First-principles data

crystal	symmetry	method	result
tetragonal Cu$_{3}$Ni$_{3}$Co$_{2}$	P4mm	PBEsol	volume of the unit cell 85.77 Å³; number of atoms in the cell 8
trigonal Ni$_{3}$Ti$_{2}$Si$_{4}$	P$\bar{3}$m1	OFR2	volume of the unit cell (9 atoms) 125.6 Å³